| Crystal | Symmetry | Case | Theory | Remark | Result | measured |
|---|---|---|---|---|---|---|
| Pt2PdSi | Fmmm | - | BLYP | doubtful: it includes the strain energy of another functional's geometry | formation energy from the elements -0.3 eV atom⁻¹ | - |
| TaMo3C2N2 | P-6m2 | (11-20) surface, t_film = 4.3 Å | DFT (r2SCAN) | - | electronic DOS in a window of about ±0.2 eV centered on the Fermi energy 0.595 states/eV per atom | - |
| CrXeF6 | P21/c | - | r²SCAN+U+rVV10 | - | average QTAIM atomic volume of Cr 6.5 Å3; average QTAIM atomic volume of Xe 31.5 Å3; average QTAIM atomic volume of F 14.6 Å3 | - |
| Tl2CdVF6 | Fm-3m | - | hybrid DFT (HSE06) | - | theoretical minimum direct band gap 1.53 eV | - |
| barium metal | Fddd | - | DFT (r2SCAN) | - | E_coh per atom 2.00 eV atom⁻¹; volumetric mass density 3.47 g/cc | Ba (Im-3m): cohesive energy 177.8 kJ/mol (sublimation enthalpy), density 3.65 g/cm³ (293 K) |
| CoAg3C6P6 | P-31m | - | DFT-PBEsol | - | lowest optical phonon frequency at Γ (imaginary shown as negative) -56.85 1/cm; ε∞ (isotropic average) 8.596; direction-averaged n(0) 2.932 | - |
| Nb2Pd3Se8 | Pbam | As incorporated on the Se sublattice, Wyckoff site 4g, x = 0.03, y = 0.84, z = 0 | r²SCAN with HSE06 band edges | - | no-phonon line energy for electron trapping by the defect in charge state 0 0.58 eV; Franck-Condon shift dFC for capture of an electron by a center of charge 0 0.08 eV; luminescence band maximum for radiative capture of an electron by the defect with charge 0 0.49 eV; emission bandwidth at room temperature for electron capture by a center of charge 0 0.16 eV | - |
| HgGeS | Pmmn | - | HSE06 + spin-orbit coupling | - | intrinsic c-axis conductivity normalised by the relaxation time τ at room temperature 25 ×10¹⁸ per Ω m s; intrinsic c-axis conductivity normalised by the relaxation time τ at 600 K 27 ×10¹⁸ per Ω m s; intrinsic c-axis conductivity normalised by the relaxation time τ at 900 K 30 ×10¹⁸ per Ω m s | - |
| La3Ga4Ge4 | P2/m | - | DFT (r2SCAN) | - | compression modulus 68 GPa | - |
| BN | F-43m | Be on B's site next to a vacancy of B | PBE0 | Be_B–v_B(-3) may not be converged; Be_B–v_B(-4) may not be converged; Be_B–v_B can rearrange into a lower defect | charge-state transition level (-4/-3) referenced to the VBM 5.12 eV | - |
| LiBa3TaO6 | R-3c | - | DFT (r2SCAN) | - | energy above hull (E_hull) 0.0 meV atom⁻¹; E_coh per atom 5.97 eV atom⁻¹; volumetric mass density 6.52 g/cc; E_form (SOC) -3.001 eV atom⁻¹ | - |
| TiMo2In2C2 | P3m1 | (0001) surface | the study of adsorption in HSE06 (starting from r²SCAN's structures) | - | HSE06-calculated hydrogen adsorption energy ΔE_H 0.03 eV | - |
| C4H6N2Te2Ge | Pmmn | - | DFT (r2SCAN) | - | ε∞ (isotropic average) 3.083; direction-averaged n(0) 1.756 | - |
| ZrNb2Si2 | P4/mbm | - | DFT (r2SCAN) | - | modulus of the niobium nuclear quadrupole coupling e²Qq/h 14.1 MHz; highest-frequency Nb NQR line 2.27 MHz; electric field gradient (EFG) Vzz at silicon nuclei -1.62 ×10²¹ V/m²; asymmetry parameter of the electric field gradient at Si 0.64 | - |
| RbVF3 | Pm-3m | - | r²SCAN+U | - | mean onsite force constant of the rubidium atoms 49 N/m; mean onsite force constant of the vanadium atoms 246 N/m; mean onsite force constant of the fluorine atoms 94 N/m | - |
| TiNbGa2 | P4/mmm | - | DFT (r2SCAN) | - | NN Ga–Ga separation 2.80 Å; distance between the nearest titanium and niobium atoms 2.80 Å | - |